According to r2SCAN+rVV10, triclinic Na1 Pb2 Rb1 Se3 in P-1, triclinic has a cell volume (14 atoms) of 442.5 Å³. At the DFT (r2SCAN) level, hexagonal ordered SrAuP0.5As0.5 in P-6m2, hexagonal shows a cell volume of 143.9 Å³, a number of atoms in the cell of 6 and a volume per atom of 23.98 Å³. According to DFT (r2SCAN), orthorhombic Cu1 Pd1 Sr1 in Imma, orthorhombic has a cell volume of 232.9 Å³, a number of formula units Z of 4 and a volume per atom of 19.41 Å³. According to PET-OMat-S (machine-learned potential), orthorhombic Cd3 Se1 Te2 in C222, orthorhombic has a cell volume (12 atoms) of 363.9 Å³.